According to HSE06, S substituting for Sb at the InAs/GaSb(001) heterointerface (1.33×10¹⁴ per cm²) has an energy at the Sb site in bulk GaSb relative to the main interface site of 0.29 eV and an energy on the Sb site in the first atomic layer of GaSb relative to the main interface site of 0.00 eV.
At the HSE06 level, P in place of Ge or Si at the interface of Ge on Si(110) (1.59×10¹⁴ per cm²) shows a total energy with the impurity replacing Si in the interior of Si minus that with it at the main interface site of -0.03 eV, an energy difference ΔE (substitutional site in the 3rd Si atomic plane minus main interfacial site) of 0.00 eV, an E(Si site, 2nd atomic layer of Si) − E(main interface site) of 0.01 eV and a total energy with the impurity replacing Ge in the interior of Ge minus that with it at the main interface site of 0.03 eV.
At the HSE06 level, C_Ge at the GeO₂/Ge(001) heterointerface (1.55×10¹⁴ per cm²) (remark: energies inside the oxide are probably several eV too high; an idealized interface; this method failed its lab check) shows a total energy with the impurity replacing Ge in the interior of Ge minus that with it at the main interface site of 0.78 eV, an E(Ge site, 2nd atomic layer of Ge) − E(main interface site) of 0.00 eV and an energy at the Ge site in bulk GeO₂ relative to the main interface site of 0.55 eV.